{"compound": "Ir7Ni", "space_group": "Fm-3m, No. 225", "system": "ε = +3% along [110], all other strain components zero", "method": "r2SCAN meta-GGA", "near-Fermi-level density of states (DOS, window half-width ≈ 0.2 eV) [states/eV per atom]": 0.846, "spin polarisation in the vicinity of the Fermi level [%]": -10.63, "highest spin magnetic moment among all atomic sites [Bohr magnetons]": 1.114}
{"compound": "CaScZn4", "space_group": "Pmmm, No. 47", "system": "biaxial ε∥ = -1%, (001) plane", "method": "r2SCAN meta-GGA", "near-Fermi-level density of states (DOS, window half-width ≈ 0.2 eV) [states/eV per atom]": 0.494, "E_strain [meV/atom]": 1.595, "average in-plane normal stress (+ tensile, − compressive) [GPa]": -1.389}